Computed values

[PET-OMat-S (machine-learned potential)] Nb₃Ni₂Si₃Ge (space group Cm): lowest optical phonon frequency at Γ (imaginary shown as negative) = 101.5 cm-1
[DFT-r2SCAN] Ti₃VCN (space group Imm2): lowest optical phonon frequency at Γ (imaginary shown as negative) = 203.4 cm-1